Compound & Space group & Method & Compliances at 0 K (S11 + S12) [1/TPa] & Compliances at 0 K (S13) [1/TPa] & Compliances at 0 K (S33) [1/TPa] \\
\hline
ilmenite-type MnGeO3 & R-3 & r2SCAN+U & 2.46 & -0.96 & 4.64 \\